r2SCAN meta-GGA predicts that PtCaBa2O6 (#225) has a d(log moment)/d(log volume) of 0.05 and a bulk modulus under hydrostatic loading of 120 GPa.